Computed values

Compound & Symmetry & Functional & Remark & Result \\
\hline
Hf3TiGe4 & Cmmm & MACE-MPA-0 (machine-learned potential) & - & unit cell volume 306.2 Å³; number of formula units Z 2 \\
MoGeSi & I4mm & PET-OMAD-S (machine-learned potential) & - & unit cell volume (6 atoms) 84.19 Å³ \\
Pd & Fm-3m & PBE+rVV10L & - & unit cell volume 60.22 Å³; number of atoms in the cell 4 \\
cubic Cr4FeMnS8 & F-43m & GGA-PBEsol & not the ground state & unit cell volume 967.1 Å³; number of atoms in the cell 56; volume per atom 17.27 Å³ \\
cubic Fe3Ni & Pm-3n & r²SCAN & - & unit cell volume 93.44 Å³; number of formula units Z 2; volume per atom 11.68 Å³ \\
tetragonal NbSi3V4 & I4/mcm & rev-vdW-DF2 & - & unit cell volume (Z = 4) 438.2 Å³ \\
monoclinic C3In2N6 & C2/m & GGA-PBEsol & - & unit cell volume (Z = 2) 251.4 Å³ \\
triclinic C6H4F4Br2As2 & P-1 & rVV10 & - & unit cell volume (Z = 1) 281.8 Å³; volume per atom 15.66 Å³ \\
hexagonal AuMgP & P6_3/mmc & SCAN & - & unit cell volume 106.9 Å³; number of atoms in the cell 6 \\
Nb3Mo3PtAl & R3 & HSE & - & unit cell volume (hexagonal axes) 386.5 Å³; number of atoms in the cell 24; volume per atom 16.10 Å³ \\
monoclinic Cl4Cs2F2Re & C2/m & r2SCAN+rVV10 & - & unit cell volume 467.5 Å³; number of atoms in the cell 18 \\
IrSiSb & Pmn21 & r²SCAN & - & unit cell volume 111.2 Å³; number of formula units Z 2; volume per atom 18.53 Å³ \\
tetragonal GeNb4Ni & P4/mcc & r2SCAN+rVV10 & - & unit cell volume (Z = 2) 194.4 Å³ \\
W3MoSi2C6 & P3m1 & HSE & - & unit cell volume 141.4 Å³; number of formula units Z 1 \\
tetragonal Er3IO4 & P4/mmm & r²SCAN & - & unit cell volume 138.6 Å³; number of formula units Z 1 \\
tetragonal BiIn2Ni5 & I4/mmm & r²SCAN & - & unit cell volume 233.7 Å³; number of formula units Z 2; volume per atom 14.60 Å³ \\
monoclinic Hg2SSe5Zn4 & Cm & HSE & - & unit cell volume 589.0 Å³; number of formula units Z 2 \\
trigonal Co2NiPt & P3m1 & PET-OMat-S (machine-learned potential) & - & unit cell volume (4 atoms) 49.38 Å³ \\
orthorhombic BaHf2O6Pb & Amm2 & GGA-PBEsol & - & unit cell volume 282.6 Å³; number of formula units Z 2 \\
trigonal BeCd3Mg2Te6 & P3m1 & GGA-PBEsol & - & unit cell volume 382.6 Å³; number of formula units Z 1 \\
orthorhombic AlNOZn & Pmc2_1 & r²SCAN & - & unit cell volume 88.16 Å³; number of atoms in the cell 8 \\
monoclinic La3O4ScSe4 & C2 & r²SCAN & - & unit cell volume (Z = 2) 472.2 Å³; volume per atom 19.68 Å³ \\
Sc2O & Fddd & GGA-PBEsol & - & unit cell volume (Z = 8) 362.7 Å³; volume per atom 15.11 Å³ \\
monoclinic BaCd2O4Rb2 & C2/m & MACE-MPA-0+D3(BJ) (machine-learned potential) & - & unit cell volume 388.1 Å³; number of formula units Z 2; volume per atom 21.56 Å³ \\